Calculated properties

According to DFT-HSE06, tetragonal gallium orthovanadate (GaVO4) in I-4, tetragonal has a complexity factor of the electrons in HSE06 of 0.9, an electron mass in HSE06, in the lightest direction of 1.66 mₑ, an electron mass in HSE06, in the heaviest direction of 2.21 mₑ, a least vertical distance from the electrons' band to the next, near its edge, in HSE06 of 0.41 eV, an assured complexity factor of the electrons in HSE06 of 0.9 and an assured density-of-states mass of the electrons in HSE06 of 1.89 mₑ.
According to DFT-HSE06, rhombohedral AsGaO2SiY2Zn in R3m, rhombohedral has a complexity factor of the electrons in HSE06 of 14.3, an electron mass in HSE06, in the lightest direction of 0.25 mₑ, an electron mass in HSE06, in the heaviest direction of 19.75 mₑ, a least vertical distance from the electrons' band to the next, near its edge, in HSE06 of 0.63 eV, an assured complexity factor of the electrons in HSE06 of 14.3 and an assured density-of-states mass of the electrons in HSE06 of 2.21 mₑ.